{"compound": "Cu3Se2Cl2", "space_group": "P2/m", "method": "r²SCAN", "average volume of copper atoms by Bader partitioning [Å³]": 13.8, "average volume of selenium atoms by Bader partitioning [Å³]": 24.5, "average volume of chlorine atoms by Bader partitioning [Å³]": 24.9}
{"compound": "C7H7IN2O", "space_group": "C2/c", "method": "r2SCAN+rVV10", "average volume of carbon atoms by Bader partitioning [Å³]": 10.2, "average volume of hydrogen atoms by Bader partitioning [Å³]": 4.9, "average volume of oxygen atoms by Bader partitioning [Å³]": 16.8, "average volume of nitrogen atoms by Bader partitioning [Å³]": 12.9, "average volume of iodine atoms by Bader partitioning [Å³]": 44.4}
{"compound": "Cu2HgS", "space_group": "I-42d", "method": "r²SCAN", "average volume of copper atoms by Bader partitioning [Å³]": 15.5, "average volume of mercury atoms by Bader partitioning [Å³]": 31.8, "average volume of sulfur atoms by Bader partitioning [Å³]": 22.6}
{"compound": "Rb2NpS4", "space_group": "I4/mmm", "method": "r2SCAN+rVV10", "average volume of rubidium atoms by Bader partitioning [Å³]": 28.9, "average volume of neptunium atoms by Bader partitioning [Å³]": 17.1, "average volume of sulfur atoms by Bader partitioning [Å³]": 33.7}
{"compound": "BaY4Zn5", "space_group": "P4/mmm", "method": "r²SCAN", "average volume of barium atoms by Bader partitioning [Å³]": 28.9, "average volume of yttrium atoms by Bader partitioning [Å³]": 17.8, "average volume of zinc atoms by Bader partitioning [Å³]": 28.7}
{"compound": "KPbMnCl5", "space_group": "C2/c", "method": "r2SCAN+U+rVV10", "average volume of potassium atoms by Bader partitioning [Å³]": 22.9, "average volume of lead atoms by Bader partitioning [Å³]": 24.3, "average volume of manganese atoms by Bader partitioning [Å³]": 14.3, "average volume of chlorine atoms by Bader partitioning [Å³]": 36.1}
{"compound": "pyrite-type ZnSe2", "method": "r²SCAN", "average volume of zinc atoms by Bader partitioning [Å³]": 12.5, "average volume of selenium atoms by Bader partitioning [Å³]": 25.1}
{"compound": "La2Co3CuGe4", "space_group": "P-4m2", "method": "r²SCAN", "average volume of lanthanum atoms by Bader partitioning [Å³]": 20.5, "average volume of cobalt atoms by Bader partitioning [Å³]": 14.6, "average volume of copper atoms by Bader partitioning [Å³]": 14.7, "average volume of germanium atoms by Bader partitioning [Å³]": 18.4}
{"compound": "Sc5Ga2Si", "space_group": "I4/mcm", "method": "r²SCAN", "average volume of scandium atoms by Bader partitioning [Å³]": 13.6, "average volume of gallium atoms by Bader partitioning [Å³]": 28.4, "average volume of silicon atoms by Bader partitioning [Å³]": 35.5}
{"compound": "Ti3In3Al2", "space_group": "P-62m", "method": "r²SCAN", "average volume of titanium atoms by Bader partitioning [Å³]": 13.2, "average volume of indium atoms by Bader partitioning [Å³]": 23.9, "average volume of aluminum atoms by Bader partitioning [Å³]": 18.7}
{"compound": "Tl3Cu2F7", "space_group": "I4/mmm", "method": "r2SCAN+U", "average volume of thallium atoms by Bader partitioning [Å³]": 27.0, "average volume of copper atoms by Bader partitioning [Å³]": 8.6, "average volume of fluorine atoms by Bader partitioning [Å³]": 12.9}
{"compound": "C6H9KO8", "space_group": "P21", "method": "r2SCAN+rVV10", "average volume of potassium atoms by Bader partitioning [Å³]": 20.8, "average volume of hydrogen atoms by Bader partitioning [Å³]": 3.6, "average volume of carbon atoms by Bader partitioning [Å³]": 5.4, "average volume of oxygen atoms by Bader partitioning [Å³]": 15.6}
{"compound": "S4N2", "space_group": "P42nm", "method": "r2SCAN+rVV10", "average volume of nitrogen atoms by Bader partitioning [Å³]": 14.6, "average volume of sulfur atoms by Bader partitioning [Å³]": 21.8}
{"compound": "HoMnSi", "space_group": "Pnma", "method": "r²SCAN", "average volume of holmium atoms by Bader partitioning [Å³]": 16.6, "average volume of manganese atoms by Bader partitioning [Å³]": 15.7, "average volume of silicon atoms by Bader partitioning [Å³]": 24.0}
{"compound": "Hg3Tl", "space_group": "Pm-3m", "method": "r²SCAN", "average volume of mercury atoms by Bader partitioning [Å³]": 27.6, "average volume of thallium atoms by Bader partitioning [Å³]": 26.5}
{"compound": "AcPtGeO6", "space_group": "P312", "method": "r²SCAN", "average volume of platinum atoms by Bader partitioning [Å³]": 12.0, "average volume of actinium atoms by Bader partitioning [Å³]": 22.6, "average volume of germanium atoms by Bader partitioning [Å³]": 6.2, "average volume of oxygen atoms by Bader partitioning [Å³]": 13.8}
{"compound": "TaTe5", "space_group": "Cmcm", "method": "r2SCAN+rVV10", "average volume of tantalum atoms by Bader partitioning [Å³]": 15.1, "average volume of tellurium atoms by Bader partitioning [Å³]": 34.5}
{"compound": "Na4Al3Ge3O12Br sodalite", "method": "r²SCAN", "average volume of sodium atoms by Bader partitioning [Å³]": 9.6, "average volume of aluminum atoms by Bader partitioning [Å³]": 3.6, "average volume of germanium atoms by Bader partitioning [Å³]": 8.0, "average volume of oxygen atoms by Bader partitioning [Å³]": 19.8, "average volume of bromine atoms by Bader partitioning [Å³]": 54.8}
{"compound": "SnSe5", "space_group": "C2/m", "method": "r2SCAN+rVV10", "average volume of tin atoms by Bader partitioning [Å³]": 16.6, "average volume of selenium atoms by Bader partitioning [Å³]": 27.1}
{"compound": "MnCoCuGa", "space_group": "F-43m", "method": "r²SCAN", "average volume of manganese atoms by Bader partitioning [Å³]": 11.2, "average volume of cobalt atoms by Bader partitioning [Å³]": 13.0, "average volume of copper atoms by Bader partitioning [Å³]": 12.9, "average volume of gallium atoms by Bader partitioning [Å³]": 13.2}
{"compound": "WC-type HfS", "method": "r²SCAN", "average volume of hafnium atoms by Bader partitioning [Å³]": 14.9, "average volume of sulfur atoms by Bader partitioning [Å³]": 19.4}
{"compound": "Ba2PtCu6Ga", "space_group": "R-3m", "method": "r²SCAN", "average volume of barium atoms by Bader partitioning [Å³]": 26.9, "average volume of platinum atoms by Bader partitioning [Å³]": 27.1, "average volume of copper atoms by Bader partitioning [Å³]": 16.6, "average volume of gallium atoms by Bader partitioning [Å³]": 17.8}
{"compound": "CaLaCu10", "space_group": "Pmmm", "method": "r²SCAN", "average volume of calcium atoms by Bader partitioning [Å³]": 13.2, "average volume of lanthanum atoms by Bader partitioning [Å³]": 20.8, "average volume of copper atoms by Bader partitioning [Å³]": 14.7}
{"compound": "LaPt5Si2", "space_group": "Immm", "method": "r²SCAN", "average volume of lanthanum atoms by Bader partitioning [Å³]": 19.8, "average volume of platinum atoms by Bader partitioning [Å³]": 19.7, "average volume of silicon atoms by Bader partitioning [Å³]": 9.1}